Computed values

r2SCAN gives Y2Pd2Sn [Cmmm, #65] a field gradient Vzz (Y) of 1.36 ×10²¹ V/m², a field gradient's asymmetry (Y) of 0.94, a field gradient Vzz (Pd) of 13.7 ×10²¹ V/m², a field gradient's asymmetry (Pd) of 0.77, a quadrupole coupling size (Pd) of 218 MHz and a highest NQR line (Pd) of 59.9 MHz.
r2SCAN predicts that LiAg2Bi3S6 [C2/m] has a field gradient Vzz (Li) of -0.026 ×10²¹ V/m², a field gradient's asymmetry (Li) of 0.96, a quadrupole coupling size (Li) of 0.025 MHz, a highest NQR line (Li) of 0.014 MHz, a field gradient Vzz (Ag) of 2.57 ×10²¹ V/m² and a field gradient's asymmetry (Ag) of 0.28.
r2SCAN predicts that BaPd4As3 [P4/mmm] has a field gradient Vzz (Ba) of -5.10 ×10²¹ V/m², a field gradient's asymmetry (Ba) of 0.00, a quadrupole coupling size (Ba) of 29.1 MHz and a highest NQR line (Ba) of 14.5 MHz.
r2SCAN gives CuAg2Au [P4mm, #99] a field gradient Vzz (Cu) of -0.40 ×10²¹ V/m², a field gradient's asymmetry (Cu) of 0.00, a quadrupole coupling size (Cu) of 2.15 MHz and a highest NQR line (Cu) of 1.08 MHz.
r2SCAN predicts that LaAgO2 [P6_3/mmc, #194] has a field gradient Vzz (Ag) of -22.0 ×10²¹ V/m², a field gradient's asymmetry (Ag) of 0.00, a field gradient Vzz (La) of 24.8 ×10²¹ V/m², a field gradient's asymmetry (La) of 0.00, a quadrupole coupling size (La) of 123 MHz and a highest NQR line (La) of 26.4 MHz.
r2SCAN+rVV10 predicts that RaMgBiH [P3m1, #156] has a field gradient Vzz (Bi) of -13.0 ×10²¹ V/m², a field gradient's asymmetry (Bi) of 0.00, a quadrupole coupling size (Bi) of 133 MHz, a highest NQR line (Bi) of 22.1 MHz, a field gradient Vzz (H) of 0.26 ×10²¹ V/m² and a field gradient's asymmetry (H) of 0.00.
r2SCAN+rVV10 gives C3H5CuN4S [P21/c] a field gradient Vzz (Cu) of 6.89 ×10²¹ V/m², a field gradient's asymmetry (Cu) of 0.65, a quadrupole coupling size (Cu) of 36.6 MHz, a highest NQR line (Cu) of 19.6 MHz, a field gradient Vzz (S) of -21.0 ×10²¹ V/m² and a field gradient's asymmetry (S) of 0.81.
r2SCAN+rVV10 gives SbSeF [P3m1, #156] a field gradient Vzz (F) of -4.20 ×10²¹ V/m² and a field gradient's asymmetry (F) of 0.00.
r2SCAN gives Tl3Ga9O2S13 [P-6, #174] a field gradient Vzz (O) of -10.5 ×10²¹ V/m², a field gradient's asymmetry (O) of 0.00, a quadrupole coupling size (O) of 6.48 MHz and a highest NQR line (O) of 1.94 MHz.
r2SCAN predicts that HfZr2AgN [P4/mmm, #123] has a field gradient Vzz (Hf) of -36.9 ×10²¹ V/m², a field gradient's asymmetry (Hf) of 0.00, a quadrupole coupling size (Hf) of 3007 MHz, a highest NQR line (Hf) of 644 MHz, a field gradient Vzz (Zr) of -13.6 ×10²¹ V/m² and a field gradient's asymmetry (Zr) of 0.04.
r2SCAN gives Ca10AlTi8NbSi10O50 [P-1, #2] a field gradient Vzz (Al) of -2.65 ×10²¹ V/m², a field gradient's asymmetry (Al) of 0.42, a quadrupole coupling size (Al) of 9.40 MHz, a highest NQR line (Al) of 2.73 MHz, a field gradient Vzz (Nb) of -23.8 ×10²¹ V/m² and a field gradient's asymmetry (Nb) of 0.22.
r2SCAN+rVV10 gives C14H22Cu3O16S2 [P-1] a field gradient Vzz (S) of -1.72 ×10²¹ V/m², a field gradient's asymmetry (S) of 0.80, a quadrupole coupling size (S) of 2.89 MHz and a highest NQR line (S) of 1.59 MHz.